Computed values

Crystal; Functional; Remark; Phonon contribution to the entropy at room temperature [k_B per atom]; Zero-point energy (ZPE) [meV per atom]
a-HfLuON (27.5 at.% Hf, 12.9 at.% Lu, 29.8 at.% O and 29.8 at.% N); r2SCAN+rVV10; a learned potential made the glass; 2.67; 64.2
a-SiSrAlON (24.1 at.% Si, 14.8 at.% Sr, 3.4 at.% Al, 36.9 at.% O and 20.8 at.% N); r2SCAN+rVV10; a learned potential made the glass; 2.04; 88.6